β-Si3N4, O_{i}-B_{Si} pair
functional: HSE
remark: B_Si–O_i(0) can rearrange into a lower defect; B_Si–O_i can rearrange into a lower defect
transition level above valence band (0/-1): 1.27 eV
transition level below conduction band (0/-1): 4.50 eV

alpha-Al2O3, Ti_{Al}-Ga_{Al} pair
functional: PBE0
transition level above valence band (+1/0): 4.46 eV
transition level above valence band (0/-1): 6.64 eV
transition level above valence band (-1/-3): 8.18 eV

BaSi2P2 in P42mc, Se on P's site
functional: DD-RSH-CAM
transition level above valence band (+1/0): 1.28 eV
transition level below conduction band (+1/0): 0.04 eV

cristobalite-type GeO2 in P4_12_12, #92, Ge_{i}
functional: HSE
remark: further charges may be stable
transition level above valence band (+4/+2): 0.61 eV
transition level below conduction band (+4/+2): 4.84 eV
transition level above valence band (+2/0): 4.04 eV
transition level below conduction band (+2/0): 1.41 eV